First-principles data

With DFT-r2SCAN, we obtain for KReO4 (I4_1/a) an αe of 6.90, an αh of 10.1 and a mean polar LO phonon energy of 32 meV.
With DFT-r2SCAN, we obtain for KSn2 (P6_3/mmc) a dNN(Sn–Sn) of 3.18 Å and a shortest K–Sn distance of 3.75 Å.
With r2SCAN + spin-orbit coupling, we obtain for conduction-band electrons in ZnGeAsP (R3m) (remark: The undoped crystal's own electrons and holes change the coefficient by 10 μV/K or more up to 10¹⁹ per cm³ at 300 K, up to 10²⁰ at 600 K and up to 10²⁰ at 900 K, and the second set's often at heavier doping and lower temperature too. Those values hang on the overlap, and on giving electrons and holes the same relaxation time. r2SCAN can close a real gap. HSE06 gives these bands a gap of 0.04 eV) a Seebeck coefficient (1e+18 cm⁻³ doping, 600 K) of -74 μV/K, a Seebeck coefficient (1e+19 cm⁻³ doping, 600 K) of -83 μV/K, a Seebeck coefficient (1e+20 cm⁻³ doping, 600 K) of -125 μV/K and a Seebeck coefficient (1e+21 cm⁻³ doping, 600 K) of -51 μV/K.
Calculations on Nd3SiN (Pm-3m) with PBEsol+U+SOC yield a computed E_gap of 0.00 eV.
Calculations on Pb substituting for In (6-fold site) in NiIn3 (P42/mnm) (1 in 24) with DFT (LDA) (remark: doubtful: it includes the strain energy of another functional's geometry) yield a substitution energy E_sub of 0.64 eV.
Calculations on Mn2Ti5N8 (I4/mmm) (double counting: following, bands: r2scan, kelvin: 600) with r2SCAN+DMFT at 600 K, paramagnetic yield a gap in the paramagnetic DMFT spectral function of 0.0 eV.
Calculations on C12H11NO3 (P-1) with r2SCAN+rVV10 yield a n(C 2p) per atom summed over filled states of 2.7, a centre of gravity of the occupied C 2p states with respect to the top of the valence band of -5.18 eV, a n(H 1s) per atom summed over filled states of 0.6, a centre of gravity of the occupied H 1s states with respect to the top of the valence band of -5.82 eV, a n(O 2p) per atom summed over filled states of 4.6 and a centre of gravity of the occupied O 2p states with respect to the top of the valence band of -4.14 eV.
Calculations on ScRh4Sn2 (R-3m) with DFT-r2SCAN yield a σ_abs/V for a small spherical nanoparticle in water at λ = 400–700 nm of 15 μm²/μm³ and a σ_abs/V for a small spherical nanoparticle in water at λ = 700–1350 nm of 5.2 μm²/μm³.
With DFT-r2SCAN, we obtain for MgZn2S3 (Cc) an atomic volume of 20.6 A^3/atom.
With DFT-r2SCAN, we obtain for V4GeSiN2 (P-6m2) a ρλ product along the least favorable axis of 31.8 ×10⁻¹⁶ Ω m² and a transport spin polarization of 1 %.
Calculations on Ba3Ag2Ga2 (C2/m) with DFT-r2SCAN yield a n(Ga 4p) per atom summed over filled states of 2.8 and a DOS-weighted average of E − EF over occupied Ga 4p states of -2.06 eV.
Calculations on Sr5SSe4 (I4/mmm) (at 1 GPa) with DFT-r2SCAN yield a volumetric strain of -2.055 %.
With r2SCAN with HSE06 band edges, we obtain for Mn_{Sr} in δ′-SrSiO3 (site 4e at 0.26 0.59 0.34) (remark: further charges may be stable) a zero-phonon line for electron capture in charge state +1 of 4.73 eV, a relaxation energy for electron capture in charge state +1 of 1.66 eV, a mean phonon energy of the q → q − 1 electron-capture transition with q = +1 of 71 meV, a lower bound on the Huang–Rhys factor S for electron capture in charge state +1 of 23.3, a classical nonradiative multiphonon (NMP) barrier for electron capture in charge state +1 of 1.42 eV and an emission peak energy for radiative electron capture in charge state +1 of 3.07 eV.
Calculations on CsNa2InBr6 (R3) with r2SCAN+rVV10 yield a me* (∥ ab) of 0.70 m₀ and a me*[001] of 1.2 m₀.
Calculations on RbScO2 (P63/mmc) (+2% uniaxial strain along [1-100], other dimensions held) with CAM-B3LYP yield a computed smallest valence-to-conduction band gap at the same k-point of 8.690 eV, an energy difference ΔE with respect to the unstrained lattice of 4.088 meV atom⁻¹ and a σ_uniaxial (tensile > 0) of 4.363 GPa.
Calculations on C4H6Cl4N2Te (P-1) with r2SCAN+rVV10 yield a n(Te 5s) per atom summed over filled states of 1.9, a centre of gravity of the occupied Te 5s states with respect to the top of the valence band of -10.21 eV, a n(Te 5p) per atom summed over filled states of 2.1, a centre of gravity of the occupied Te 5p states with respect to the top of the valence band of -4.45 eV, a n(Cl 3p) per atom summed over filled states of 5.4 and a centre of gravity of the occupied Cl 3p states with respect to the top of the valence band of -1.51 eV.